First-principles data

* AgTlSSe (I212121): BLYP unit cell volume (Z = 4) 497.9 Å³, volume per atom 31.12 Å³
* ScAlN2 (P3m1): PBEsol unit-cell volume (4 atoms) 48.97 Å³, volume per atom 12.24 Å³